Simulation summary

Task: estimate the derived from displacements and Berry phases for the dielectric response (r2SCAN+U) result for Na5Mn3Sb2O10 (#1).
Answer: lowest polar phonon frequency 80 cm-1